{"compound": "PdSc6Sb2", "space_group": "P-62m, hexagonal", "method": "r²SCAN", "unit-cell volume (Z = 1) [Å³]": 203.5}
{"compound": "Co3RbH6", "space_group": "C2/m, monoclinic", "method": "r²SCAN", "unit-cell volume (20 atoms) [Å³]": 221.4}
{"compound": "SnSi4", "space_group": "Cm, monoclinic", "method": "PBEsol", "unit-cell volume [Å³]": 452.6, "number of formula units Z": 4}
{"compound": "LiHg2TlSe4", "space_group": "I-42m", "method": "optB88-vdW", "unit-cell volume [Å³]": 473.3, "number of formula units Z": 2}
{"compound": "Cu2CsI3", "space_group": "Cmcm, orthorhombic", "method": "vdW-DF3-opt2", "unit-cell volume [Å³]": 810.7, "number of formula units Z": 4, "volume per atom [Å³]": 33.78}
{"compound": "L-Mg2NF", "method": "HSE06", "unit-cell volume [Å³]": 174.8, "number of formula units Z": 4, "volume per atom [Å³]": 10.92}
{"compound": "ZrSnSr2O6", "space_group": "Fm-3m, cubic", "method": "PBE", "unit-cell volume (Z = 4) [Å³]": 568.2}
{"compound": "LaGeN2F", "space_group": "Cmcm", "method": "HSE06", "unit-cell volume [Å³]": 316.1, "number of atoms in the cell": 20, "volume per atom [Å³]": 15.80}
{"compound": "NbScSn2O6", "space_group": "P4/mmm, tetragonal", "method": "SevenNet-0 (machine-learned potential)", "unit-cell volume [Å³]": 137.7, "number of formula units Z": 1}
{"compound": "TaZr4B2", "space_group": "Pmmn, orthorhombic", "method": "r²SCAN", "unit-cell volume (Z = 10) [Å³]": 1198}
{"compound": "Cd3Mg3S2Se4", "space_group": "P-3m1", "method": "ωB97X", "unit-cell volume [Å³]": 253.1, "number of formula units Z": 1}
{"compound": "Pb2Cd2SbPAs2", "space_group": "P1, triclinic", "method": "r²SCAN", "unit-cell volume [Å³]": 492.0, "number of formula units Z": 2}
{"compound": "Fe6AlGe", "space_group": "P4/mmm", "method": "r²SCAN", "unit-cell volume [Å³]": 97.04, "number of formula units Z": 1, "volume per atom [Å³]": 12.13}
{"compound": "SiSn", "space_group": "Pmma, orthorhombic", "method": "PBE", "unit-cell volume [Å³]": 111.5, "number of formula units Z": 2, "volume per atom [Å³]": 27.88}
{"compound": "Ta3Co2Cu3", "space_group": "P-62m", "method": "r²SCAN", "unit-cell volume [Å³]": 112.1, "number of atoms in the cell": 8}
{"compound": "Ni5Ir", "space_group": "Cmmm, orthorhombic", "method": "SevenNet-l3i5 (machine-learned potential)", "unit-cell volume (Z = 2) [Å³]": 136.8}
{"compound": "FeMnLa2O6", "space_group": "P-1, triclinic", "method": "r²SCAN+U", "unit-cell volume (10 atoms) [Å³]": 119.4}
{"compound": "Ti2MnBr6", "space_group": "C2/m, monoclinic", "method": "r²SCAN+U", "unit-cell volume [Å³]": 518.2, "number of atoms in the cell": 18}
{"compound": "Sc2O3", "space_group": "P63/mmc", "method": "PBEsol", "unit-cell volume [Å³]": 120.8, "number of atoms in the cell": 10}
{"compound": "Al6GaP6Sb", "space_group": "R3m, rhombohedral", "method": "PBEsol", "unit-cell volume (hexagonal axes) [Å³]": 903.5, "number of atoms in the cell": 42, "volume per atom [Å³]": 21.51}
{"compound": "HfS2", "space_group": "C2/m", "method": "PET-OMat-S+D3(BJ) (machine-learned potential)", "unit-cell volume (12 atoms) [Å³]": 261.2}
{"compound": "AgAu2", "space_group": "Immm", "method": "EAM (force field)", "unit-cell volume (6 atoms) [Å³]": 100.7, "volume per atom [Å³]": 16.78}
{"compound": "rhombohedral Sb2Se3", "space_group": "R-3m", "method": "revPBE+D3", "unit-cell volume (hexagonal axes, 15 atoms) [Å³]": 422.4}
{"compound": "AlSb", "space_group": "P42/mnm, tetragonal", "method": "PET-OMAD-S (machine-learned potential)", "unit-cell volume [Å³]": 245.0, "number of formula units Z": 4, "volume per atom [Å³]": 30.63}
{"compound": "Ti2CB", "space_group": "P-3m1", "method": "PBEsol", "unit-cell volume (Z = 3) [Å³]": 126.8, "volume per atom [Å³]": 10.56}
{"compound": "IrZrSb", "space_group": "F-43m, cubic", "method": "r²SCAN", "unit-cell volume [Å³]": 253.7, "number of atoms in the cell": 12, "volume per atom [Å³]": 21.14}
{"compound": "InTi7N2", "space_group": "Fm-3m, cubic", "method": "PBEsol", "unit-cell volume [Å³]": 567.4, "number of formula units Z": 4}
{"compound": "TaTi2ScZn2O10", "space_group": "Pbcm, orthorhombic", "method": "r²SCANh", "unit-cell volume [Å³]": 767.4, "number of atoms in the cell": 64, "volume per atom [Å³]": 11.99}
{"compound": "Zn3S2Te", "space_group": "P63mc, hexagonal", "method": "HSE06", "unit-cell volume (Z = 2) [Å³]": 273.9, "volume per atom [Å³]": 22.83}
{"compound": "zinc blende ZnS", "space_group": "F-43m, cubic", "method": "PET-MAD-S 1.6 (machine-learned potential)", "unit-cell volume [Å³]": 156.7, "number of atoms in the cell": 8}
{"compound": "Cu3AsS4", "space_group": "P-43m", "method": "r²SCAN", "unit-cell volume (8 atoms) [Å³]": 145.4}
{"compound": "Ga5CoLa", "space_group": "P4/mmm, tetragonal", "method": "r²SCAN", "unit-cell volume [Å³]": 129.1, "number of formula units Z": 1, "volume per atom [Å³]": 18.44}